First-principles data

compound & space group & functional & remark & average DOS within approximately ±0.2 eV of the Fermi level [states/eV per atom] \\
\hline
tetragonal GaNi$_3$ & I4/mmm & DFT-LDA & doubtful: the average over energy may be far from the value at the Fermi level itself, and can even change the other way & 1.265 \\